Simulation summary

## LiErP$_{4}$O$_{12}$ in C2/c, No. 15
r²SCAN shifted to the HSE06 gap results
refractive index n along [010] at λ = 589 nm: 1.61
refractive index at 589 nm normal to the bc plane: 1.61
refractive index along the c axis at 589 nm: 1.63

## La$_{2}$GeO$_{4}$(CO$_{3}$) in P-1, No. 2
r²SCAN shifted to the HSE06 gap results
n (λ = 589 nm, E at 11° to c): 1.80
real part of the refractive index at 589 nm with the electric field 19° off the b axis: 1.87
refractive index for 589 nm light polarised at an angle of 34° to the a-axis: 1.89

## C$_{7}$H$_{3}$N$_{4}$I in P2$_{1}$, No. 4
r²SCAN+rVV10 shifted to the HSE06 gap results
refractive index for 589 nm light polarised at an angle of 25° to the a-axis: 1.73
refractive index n along [010] at λ = 589 nm: 2.11
n (λ = 589 nm, E at 18° to c): 2.26

## Rb$_{3}$WI$_{2}$F$_{6}$ in C2/m, No. 12
r²SCAN+U shifted to the HSE06 gap results
refractive index n$_{a}$ at 589 nm: 1.56
refractive index n along [010] at λ = 589 nm: 1.57
refractive index along the c axis at 589 nm: 1.60

## Sr2La2CoW2O12 in R-3m
r²SCAN+U shifted to the HSE06 gap results
n(E ⊥ c) at 589 nm: 2.30
refractive index along the c axis at 589 nm: 2.22

## potassium protactinium uranium oxide KPaUO$_{6}$ in Imma, No. 74
r²SCAN shifted to the HSE06 gap + SOC results
refractive index n$_{a}$ at 589 nm: 1.92
refractive index n along [010] at λ = 589 nm: 1.94
refractive index along the c axis at 589 nm: 1.93

## nickel indium protactinium sulfide NiInPaS$_{3}$ in Cmcm, No. 63
r²SCAN shifted to the HSE06 gap results
refractive index n$_{a}$ at 589 nm: 3.66
refractive index n along [010] at λ = 589 nm: 3.27
refractive index along the c axis at 589 nm: 4.48

## C$_{15}$H$_{10}$Cl$_{2}$N$_{2}$O$_{2}$ in P-1, No. 2
r²SCAN+rVV10 shifted to the HSE06 gap results
real part of the refractive index at 589 nm with the electric field 14° off the b axis: 1.62
RI at 589 nm (close to the ab-plane normal): 2.05
refractive index for 589 nm light polarised at an angle of 28° to the a-axis: 2.60

## AgC2O2 in P21/c
r²SCAN+rVV10 shifted to the HSE06 gap results
refractive index at 589 nm nearly normal to the bc plane: 1.89
refractive index n along [010] at λ = 589 nm: 2.27
n (λ = 589 nm, E at 9° to c): 2.35

## C$_{4}$H$_{8}$Cl$_{2}$N$_{8}$Zn in P-1, No. 2
r²SCAN+rVV10 shifted to the HSE06 gap results
n (λ = 589 nm, E at 34° to c): 1.56
real part of the refractive index at 589 nm with the electric field 25° off the b axis: 1.75
refractive index for 589 nm light polarised at an angle of 41° to the a-axis: 1.88

## LiYO2 in Pnma
r²SCAN shifted to the HSE06 gap results
refractive index n$_{a}$ at 589 nm: 1.85
refractive index n along [010] at λ = 589 nm: 1.89
refractive index along the c axis at 589 nm: 1.82

## Cu$_{10}$Mn$_{2}$Sb$_{4}$S$_{13}$ in I-42m, No. 121
r²SCAN shifted to the HSE06 gap results
n(E ⊥ c) at 589 nm: 3.65
refractive index along the c axis at 589 nm: 3.75

## rubidium potassium thallium iodide Rb$_{3}$KTl$_{2}$I$_{6}$ in C2/m, No. 12
r²SCAN shifted to the HSE06 gap + SOC results
RI (λ = 589 nm, ⊥ ab plane): 1.99
refractive index n along [010] at λ = 589 nm: 2.01
refractive index n$_{a}$ at 589 nm: 2.01

## BaSnSi2O6 in Cmcm
r²SCAN shifted to the HSE06 gap results
refractive index n$_{a}$ at 589 nm: 1.85
refractive index n along [010] at λ = 589 nm: 1.82
refractive index along the c axis at 589 nm: 1.86

## Sr6ZnTc2O12 in C2/m
r²SCAN shifted to the HSE06 gap results
refractive index for 589 nm light polarised at an angle of 45° to the a-axis: 1.27
RI (λ = 589 nm, ⊥ ab plane): 2.21
real part of the refractive index at 589 nm with the electric field 45° off the b axis: 2.36

## Rb$_{3}$Na(BO$_{3}$)$_{2}$ in P-3m1, No. 164
r²SCAN shifted to the HSE06 gap results
n(E ⊥ c) at 589 nm: 3.31
refractive index along the c axis at 589 nm: 1.55

## C$_{2}$H$_{11}$N$_{2}$O$_{4}$P in P2$_{1}$/c, No. 14
r²SCAN+rVV10 shifted to the HSE06 gap results
refractive index for 589 nm light polarised at an angle of 6° to the a-axis: 1.54
RI at 589 nm (close to the ab-plane normal): 1.55
refractive index n along [010] at λ = 589 nm: 1.56

## CoPuF6 in R-3
r²SCAN+U shifted to the HSE06 gap results
n(E ⊥ c) at 589 nm: 1.65
refractive index along the c axis at 589 nm: 1.73

## Ca3SnS4 in P4/mmm
r²SCAN shifted to the HSE06 gap results
n(E ⊥ c) at 589 nm: 3.27
refractive index along the c axis at 589 nm: 2.71

## LiScP$_{2}$O$_{7}$ in P2$_{1}$, No. 4
r²SCAN shifted to the HSE06 gap results
RI at 589 nm (close to the ab-plane normal): 1.60
refractive index for 589 nm light polarised at an angle of 7° to the a-axis: 1.62
refractive index n along [010] at λ = 589 nm: 1.62

## lithium zinc rhodium fluoride LiZnRhF$_{6}$ in P4$_{2}$nm, No. 102
r²SCAN shifted to the HSE06 gap results
n(E ⊥ c) at 589 nm: 1.63
refractive index along the c axis at 589 nm: 1.68

## Ba$_{2}$PN$_{3}$ in Cmcm, No. 63
r²SCAN shifted to the HSE06 gap results
refractive index n$_{a}$ at 589 nm: 2.40
refractive index n along [010] at λ = 589 nm: 2.38
refractive index along the c axis at 589 nm: 2.39

## Ba$_{5}$Sb$_{2}$AsO in Cmc2$_{1}$, No. 36
r²SCAN+rVV10 shifted to the HSE06 gap results
refractive index n$_{a}$ at 589 nm: 3.40
refractive index n along [010] at λ = 589 nm: 3.25
refractive index along the c axis at 589 nm: 2.87

## La$_{2}$ONBr in C2/m, No. 12
r²SCAN shifted to the HSE06 gap results
n (λ = 589 nm, E at 18° to c): 2.12
refractive index n along [010] at λ = 589 nm: 2.25
refractive index for 589 nm light polarised at an angle of 53° to the a-axis: 2.28